Crystal; Space group; Method; Remark; Result
Ta2Mo4Ga3C3; C2/c; r2SCAN; -; "cell volume V 650.9 Å³; number of atoms in the cell 48"
GaBP2; R3m; MACE-MPA-0 (machine-learned potential); -; unit-cell volume (hexagonal axes, 12 atoms) 190.1 Å³
Ti2SiGe3; P3m1; PET-MAD-S 1.6 (machine-learned potential); doubtful: it relaxed to a cell whose proportions differ from the given one's by over 8%; "volume of the unit cell 139.2 Å³; number of formula units Z 1"
LuS; P63mc; PET-OMAD-S (machine-learned potential); -; cell volume (4 atoms) 100.2 Å³
GaCu2BSe4; I-4; LDA; -; "volume of the conventional unit cell (Z = 2) 295.7 Å³; volume per atom 18.48 Å³"
CrB-type ScSi; -; RPBE; -; "conventional cell volume 147.9 Å³; number of atoms in the cell 8; volume per atom 18.49 Å³"
Te; Pm-3m; PBEsol; -; "volume of the conventional unit cell (1 atom) 31.02 Å³; volume per atom 31.02 Å³"
UAs; Fm-3m; PBEsol; -; unit-cell volume (Z = 4) 183.7 Å³
Rb2KCsTe2; P-3m1; PBEsol; -; "volume of the conventional unit cell 248.3 Å³; number of formula units Z 1"
In2Au3Pr; P63/mmc; PBEsol; -; "unit cell volume 256.9 Å³; number of atoms in the cell 12"
InCuAg; P-6m2; r2SCAN; -; "cell volume V 205.2 Å³; number of atoms in the cell 12"
ZrHfCa2SbP3; Pm; HSE06; -; "volume of the conventional unit cell 181.7 Å³; number of formula units Z 1; volume per atom 22.71 Å³"
Ni2SrBaSi2; P4mm; PBEsol; -; "cell volume 144.7 Å³; number of atoms in the cell 6"
Cu2Ca6N; P21/c; r2SCAN; -; cell volume (18 atoms) 486.2 Å³
L12 Pt3Sc; Pm-3m; revPBE; -; "volume of the unit cell 65.20 Å³; number of atoms in the cell 4; volume per atom 16.30 Å³"
GaKTe2; C2/m; WC; -; conventional cell volume (8 atoms) 243.7 Å³
MoPAs; Cmc21; PBE; -; "conventional cell volume 191.7 Å³; number of formula units Z 4"
Fe8WMo; Cmmm; EAM (force field); -; "unit cell volume 248.7 Å³; number of formula units Z 2; volume per atom 12.43 Å³"
Cu3PtFe; Cm; MACE-MPA-0 (machine-learned potential); -; "volume of the conventional unit cell 131.2 Å³; number of atoms in the cell 10; volume per atom 13.12 Å³"
Li4Mg; C2/m; MEAM (force field); -; "volume of the conventional unit cell 213.0 Å³; number of formula units Z 2; volume per atom 21.30 Å³"
TcLaN2; P4/mmm; PBE; -; "conventional cell volume (Z = 1) 56.48 Å³; volume per atom 14.12 Å³"
YCaSrO3; C2/m; HSE06; -; cell volume V (24 atoms) 353.3 Å³
SnCu2BeTe4; I-42m; r²SCAN+SOC; -; "volume of the conventional unit cell 432.9 Å³; number of formula units Z 2; volume per atom 27.06 Å³"
Al3P2As; P3m1; PBE; -; conventional cell volume (6 atoms) 130.7 Å³